r²SCAN+rVV10 predicts that neutral V_{Pb} in orthorhombic PbSe [Cmcm] (Pb-rich) has a formation energy of 2.47 eV.
r2SCAN meta-GGA gives rhombohedral Al2PdMgSc4 [R-3m] a shortest Sc–Pd bond length of 2.77 Å, a shortest Sc–Al bond length of 2.87 Å and a shortest Sc–Mg bond length of 3.02 Å.
r²SCAN+rVV10 predicts that monoclinic C5H11NO [P2_1/c] has an average QTAIM atomic volume of C of 8.0 Å^3, an average QTAIM atomic volume of H of 6.2 Å^3, an average QTAIM atomic volume of O of 16.2 Å^3 and an average QTAIM atomic volume of N of 17.1 Å^3.
DD-r²SCANH with spin-orbit coupling gives rhombohedral GeBrCl [R3m] an energy by which the lowest direct gap exceeds the band gap with the DD-r2SCANH functional of 0.21 eV.
r2SCAN meta-GGA gives orthorhombic CuTi3S [Cmcm] (elements: metals) an E_form of the lowest-energy stoichiometric antisite pair of 1.19 eV.
r2SCAN meta-GGA gives monoclinic LuY3B4 [Cm] (-0.8% isotropic strain within the (001) plane) a density of states within about 0.2 eV of the Fermi energy of 0.580 states/eV per atom, a strain energy of 1.536 meV atom⁻¹ and an average in-plane normal stress (+ tensile, − compressive) of -1.726 GPa.
HSE12 gives neutral P_{In} (site 6 of 7) in monoclinic In7P3AsSb3 [Cm] (periodic cell with 42 atoms) a computed max. energy gap near E_F of 0.239 eV and a computed E_gap (HOMO-LUMO) of 0.239 eV.
HSE06 with spin–orbit coupling gives the Hg0.375Cd0.625S0.6875Te0.3125/In0.25Al0.75P0.25Sb0.75 interface on InAs(110) (remark: this method failed a lab check: barrier for electrons) a conduction band discontinuity ΔE_c (positive if higher in In0.25Al0.75P0.25Sb0.75) of 1.293 eV.